DFT results

Q: What does HSE06 + spin-orbit coupling give for Ba3ThSe7 (Imm2)?
A: The thermoelectric power of the undoped crystal at 900 K is -855 uV/K.

Task: estimate the HSE06 + spin-orbit coupling result for Ag₅AsSe₄ (P1).
Answer: intrinsic S(900 K) along the σ_max axis -202 uV/K, Seebeck coefficient S of the undoped material at 900 K along the axis of second-highest conductivity -757 uV/K and 900 K undoped thermopower along the axis of third-highest σ -481 uV/K